Calculations on L21 GaHfNi2 with revTPSS yield a unit cell volume of 215.2 Å³, a number of formula units Z of 4 and a volume per atom of 13.45 Å³.
With r2SCAN meta-GGA, we obtain for Li4Ba6Mg2NF17 (Cmmm) a unit cell volume of 794.4 Å³ and a number of atoms in the cell of 60.
Calculations on LaBaI5 (C2/c, no. 15) with r2SCAN meta-GGA yield a unit cell volume (28 atoms) of 1150 Å³.
With r2SCAN+rVV10, we obtain for tetragonal TiBaO3 (P4mm, no. 99) a unit cell volume (Z = 1) of 63.98 Å³ and a volume per atom of 12.80 Å³.
With DFT-LDA, we obtain for Pb6OS5 (C2/m, no. 12) a unit cell volume of 563.7 Å³ and a number of formula units Z of 2.
Calculations on BaAg2Se2 (P63/mmc) with r2SCAN+rVV10 yield a unit cell volume of 262.0 Å³ and a number of atoms in the cell of 10.
With r2SCAN+rVV10, we obtain for Ga4Se3S (C2/m, no. 12) a unit cell volume (32 atoms) of 763.0 Å³.
Calculations on CdTlPCl6 (P312, no. 149) with DFT-LDA yield a unit cell volume (9 atoms) of 239.1 Å³.
With GGA-PBEsol, we obtain for SnAg2BaS3Se (P1, no. 1) a unit cell volume (Z = 1) of 199.7 Å³.
Calculations on Mo5Cr4Nb (P4/mmm, no. 123) with GGA-PBEsol yield a unit cell volume (10 atoms) of 139.1 Å³ and a volume per atom of 13.91 Å³.
Calculations on MoTi (Pm-3m, no. 221) with DFT-LDA yield a unit cell volume (Z = 1) of 29.74 Å³ and a volume per atom of 14.87 Å³.
With PET-OMat-S (machine-learned potential), we obtain for GaAl4P7N12 (P3m1, no. 156) a unit cell volume (Z = 1) of 271.5 Å³.
With r2SCAN meta-GGA, we obtain for elpasolite BiAgCs2Br6 a unit cell volume (40 atoms) of 1460 Å³ and a volume per atom of 36.50 Å³.
Calculations on NiCo6Ti5 (Immm, no. 71) with GGA-PBEsol yield a unit cell volume of 289.3 Å³ and a number of formula units Z of 2.
With r2SCAN+rVV10, we obtain for NaRbBr2 (R-3m, no. 166) a unit cell volume (hexagonal axes) of 387.4 Å³ and a number of atoms in the cell of 12.
Calculations on GeBiTe3 (P-31m, no. 162) with rev-vdW-DF2 yield a unit cell volume (10 atoms) of 338.2 Å³ and a volume per atom of 33.83 Å³.
With optB88-vdW, we obtain for SnHfSr2O6 (C2/m, no. 12) a unit cell volume (20 atoms) of 277.5 Å³ and a volume per atom of 13.87 Å³.
With r2SCAN meta-GGA, we obtain for Hg3AsS4Br (P6_3mc, no. 186) a unit cell volume (18 atoms) of 470.3 Å³.
Calculations on WSe3 (Im-3) with GGA-PBEsol yield a unit cell volume (Z = 8) of 693.1 Å³.
Calculations on CoP3 (Im-3, no. 204) with HSE06 hybrid DFT yield a unit cell volume of 448.6 Å³ and a number of formula units Z of 8.
Calculations on Fe4YSi2 (Pnnm, no. 58) with r2SCAN meta-GGA yield a unit cell volume (Z = 2) of 199.2 Å³.
With GGA-PBE, we obtain for RuCoSi4 (P4/mmm) a unit cell volume of 83.47 Å³, a number of atoms in the cell of 6 and a volume per atom of 13.91 Å³.
Calculations on BaBePH (P3m1) with GGA-PBEsol yield a unit cell volume of 66.96 Å³ and a number of formula units Z of 1.
Calculations on TaSn3S5Te3 (Pm) with optB88-vdW yield a unit cell volume of 334.5 Å³, a number of atoms in the cell of 12 and a volume per atom of 27.87 Å³.
With r2SCAN meta-GGA, we obtain for HgGe2Si20P6H6 (R-3, no. 148) a unit cell volume (hexagonal axes) of 2284 Å³, a number of formula units Z of 3 and a volume per atom of 21.75 Å³.
With GGA-PBEsol, we obtain for BiLi4RbCsSb (Pmm2, no. 25) a unit cell volume (8 atoms) of 245.2 Å³.
Calculations on VMoS5 (I4mm) with PET-OMAD-S (machine-learned potential) yield a unit cell volume of 410.3 Å³, a number of formula units Z of 2 and a volume per atom of 29.31 Å³.
With r2SCAN+rVV10, we obtain for SnGe2O6 (P-31m, no. 162) a unit cell volume of 90.36 Å³ and a number of formula units Z of 1.
With HSE06 hybrid DFT, we obtain for Sn6AgCo (R-3, no. 148) a unit cell volume (hexagonal axes, 24 atoms) of 579.3 Å³ and a volume per atom of 24.14 Å³.
With r2SCAN meta-GGA, we obtain for Ba2MgIn (Cmcm) a unit cell volume (16 atoms) of 619.0 Å³ and a volume per atom of 38.69 Å³.
With r2SCAN meta-GGA, we obtain for KNi2TeS (I4mm) a unit cell volume of 208.1 Å³ and a number of atoms in the cell of 10.
With SevenNet-l3i5 (machine-learned potential), we obtain for MoK2Cl6 (Fm-3m, no. 225) a unit cell volume of 1015 Å³ and a number of atoms in the cell of 36.